Calculated properties

Ca<sub>4</sub>Al<sub>6</sub>O<sub>13</sub>(100) covered by Ba<sub>2</sub>PbO<sub>4</sub>(001); r2SCAN+rVV10 with HSE06 band edges; band offset VBM(Ba<sub>2</sub>PbO<sub>4</sub>) − VBM(Ca<sub>4</sub>Al<sub>6</sub>O<sub>13</sub>) 0.436 eV; band offset CBM(Ba<sub>2</sub>PbO<sub>4</sub>) − CBM(Ca<sub>4</sub>Al<sub>6</sub>O<sub>13</sub>) -2.75 eV
BaCa<sub>2</sub>Mg<sub>2</sub>Sn<sub>2</sub> [R-3m, #166]; r2SCAN meta-GGA; resistivity × MFP, worst axis 78.6 ×10⁻¹⁶ Ω m²